## P63/mmc MoTe2(0001) on P42/mnm MgF2(100)
r2SCAN+rVV10 results
interface separation energy: 0.231 J m-2
shortest interfacial contact distance: 3.32 Å
interface dipole: -0.280 eV

## orthorhombic calcium scandate (CaSc2O4) (Cmcm), hole carriers
HSE06+SOC results
(S²σ/τ)_max at T = 300 K: 11 ×10¹⁰ W/(m K² s)
(S²σ/τ)_max at T = 600 K: 22 ×10¹⁰ W/(m K² s)
(S²σ/τ)_max at T = 900 K: 34 ×10¹⁰ W/(m K² s)

## orthorhombic AlBNAs (Pmm2), lattice parameters set to AlBNP values
r2SCAN+SOC results
mean density of states in a window of roughly ±0.2 eV centred on EF: 0.153 states/eV per atom
⟨vF⟩: 9.115 10⁵ m/s

## K2TlVSe4 (I-42m), +2% uniaxial strain along [001], other dimensions held
HSE results
remark: without LO-TO splitting
top zone-centre optical mode: 378 1/cm

## tetragonal K4US5 (I4)
r2SCAN+rVV10 results
electric field gradient Vzz at K: 1.77 ×10²¹ V/m²
EFG asymmetry parameter η at the K site: 0.36
K quadrupolar coupling magnitude: 2.58 MHz
highest ν_NQR(K): 1.32 MHz
electric field gradient Vzz at U: 50.5 ×10²¹ V/m²
EFG asymmetry parameter η at the U site: 0.00

## trigonal Ti2VS2Se4 (P3m1), lattice parameters set to Nb2VS2Se4 values
DFT-LDA results
total magnetic moment per atom: 0.05 μ_B/atom

## orthorhombic molybdic oxide (MoO3) (P212121), (102) face
r2SCAN+U results
surface energy: 0.31 J m-2

## monoclinic Ti7B3 (P21/m)
r²SCAN results
V/N: 13.3 Å3/atom

## In2PAs (C2/m)
PET-OMAD-S (machine-learned potential) results
VRH shear modulus G: 23.19 GPa
Young's modulus E in the Hill approximation: 60.69 GPa
Voigt-Reuss-Hill Poisson ratio ν_VRH: 0.309
Vickers hardness (empirical model): 3.501 GPa
longitudinal sound velocity vl (polycrystalline): 4.029 km s⁻¹
S-wave velocity of the polycrystalline material: 2.120 km s⁻¹

## ordered Hf0.5Zr0.5O2 (Pc), pair made of a F atom occupying an O lattice site and the Zr vacancy, ordered alloy structure
HSE results
remark: F_O–v_Zr(+1) can rearrange into a lower defect; the host may rearrange around F_O–v_Zr(+1); F_O–v_Zr can rearrange into a lower defect; v_Zr(0) can rearrange into a lower defect; the host may rearrange around v_Zr(0); v_Zr can rearrange into a lower defect
association energy (> 0 is attractive) for F_{O}^{•} + V_{Zr}^{×} → (F_{O}-V_{Zr})^{•}: 0.53 eV

## Sc4TiN5 (I4/mmm)
r²SCAN results
ΔEf: -2.12 eV/atom

## cubic ordered SnTe0.25S0.75 (Pm-3m), start: HSE06
G0W0@HSE06 with spin-orbit coupling results
energy margin of the class assignment at the G0W0 level: 0.42 eV

## Co2IrSb6 (P-31m)
r²SCAN results
unscreened Drude ħω_p: 3.17 eV
lowest bare plasma energy over all polarisations: 3.08 eV
lowest volume plasmon energy Ep: 17.29 eV
total solar absorptance of an opaque surface: 47 %
daylight transmittance of a 10 nm film: 15 %
hyperbolic spectral bandwidth Δ(ħω): 0.00 eV

## Pd2Ag9Au (P-1)
r²SCAN results
ΔEf: -0.06 eV/atom

## orthorhombic ordered WSi1.5Ge0.5 (Amm2)
BLYP results
mean density of states in a window of roughly ±0.2 eV centred on EF: 0.107 states/eV per atom

## a-In0.12Ge0.11Te0.77
r2SCAN+rVV10 results
remark: a learned potential made the glass; its conductivities tend to be high
Cahill-Pohl minimum thermal conductivity at 300 K: 0.25 W/(m·K)
Cahill-Pohl minimum thermal conductivity at high temperature: 0.25 W/(m·K)
speed of sound (longitudinal): 2.31 km s⁻¹
transverse sound velocity vt: 1.23 km s⁻¹

## CsZn4As3 (P4/mmm)
HSE results
computed lowest direct bandgap: 0.59 eV
bandgap calculated with spin–orbit coupling (SOC): 0.48 eV
computed Eg^dir (with SOC): 0.48 eV

## Rb2RuCl2F4 (C2/m)
r2SCAN+rVV10 results
valence-band separation Ev1 − Ev2 within the VBM spin channel: 0.62 eV

## GdCuGa3 (I4mm)
r²SCAN results
bulk modulus K: 93 GPa

## In3Te (I4/mmm)
r2SCAN+rVV10 results
CIE L*: 87
CIELAB a*: -1
CIELAB b* (+ yellow, − blue): 2
metric chroma C*ab: 2

## monoclinic K4PtO4 (C2/m)
HSE results
maximum absolute site-projected moment within Pt spheres: 0.72 μB
maximum absolute site-projected moment within O spheres: 0.35 μB

## triclinic Ta2VF12 (P-1)
r2SCAN+U+rVV10 results
maximum phonon wavenumber: 736 1/cm
maximum longitudinal phonon frequency at the Gamma point: 731 1/cm
average phonon frequency: 302 1/cm
Debye temp. (from avg. phonon frequency): 579 K
largest phonon DOS gap: 125 1/cm
ZPE: 56.1 meV per atom

## I4/mcm CuAl2(211) on Cmcm SnSe(010)
r2SCAN+rVV10 with HSE06 band edges results
remark: this method failed a lab check: a barrier's change between two metals on one substrate
Schottky barrier height for electrons: 0.01 eV
Schottky barrier height for holes: 0.48 eV

## inverse spinel zinc orthostannate (Imma)
r2SCANh results
V/N: 11.5 Å3/atom